Computed values

amorphous O62.5Al25Hf12.5, O interstitial, mean across sites, Fermi energy at the valence band edge, with molecular O2 as the reference state by HSE06 hybrid DFT (remark: this method failed its lab check; a learned potential made the glass; the carrier often lies away from the defect) -> defect formation energy E_f in the +1 charge state 0.04 eV
trigonal Ga2Ni2Si in P-3m1 by r2SCAN meta-GGA -> occupation n_3p per Si atom 2.8, occupied Si 3p band center relative to the Fermi level -5.05 eV
cubic SSn in Pm-3m by optPBE-vdW -> density of states within about 0.2 eV of the Fermi energy 0.477 states/eV per atom, ⟨v_F⟩ 5.287 10⁵ m/s
cubic CoMnSnTi in F-43m, +3% (001) biaxial strain, out-of-plane dimension fixed by r2SCAN-L -> calculated energy gap 0.00 eV
AuB in I4/mmm by BEEF-vdW -> average volume per atom 14.9 Å^3/atom
Y8C3As2 in C2/m by r2SCAN meta-GGA -> mean atoms-in-molecules (AIM) basin volume for Y 20.2 Å3, mean atoms-in-molecules (AIM) basin volume for C 22.7 Å3, mean atoms-in-molecules (AIM) basin volume for As 42.5 Å3
orthorhombic B4Ta3V3 in Amm2 by r2SCAN meta-GGA -> mean atoms-in-molecules (AIM) basin volume for Ta 13.1 Å3, mean atoms-in-molecules (AIM) basin volume for V 10.1 Å3, mean atoms-in-molecules (AIM) basin volume for B 10.6 Å3
Pr2Ti2O5S2 in I4/mmm by HSE06 hybrid DFT -> heat of formation -3.03 eV/atom